Compound, Theory, Photon energy hν at the 1 per micron onset of direct absorption [eV], Calculated excess of the optical onset over the energy gap [eV], Photon energy hν at the 10 per micron onset of direct absorption [eV], "Linear absorption coefficient (direct transitions, 589 nm) [per μm]", Ideal PCE at 0.5 μm absorber thickness (direct transitions only) [%]
orthopyroxene MgMnSi2O6, r2SCAN+U shifted to the HSE06 gap, 5.83, 1.02, 7.32, 0.00, 0.0